K₅AuI₄ (I4/mmm); DFT (r2SCAN); cell volume 866.2 Å³; number of atoms in the cell 20; volume per atom 43.31 Å³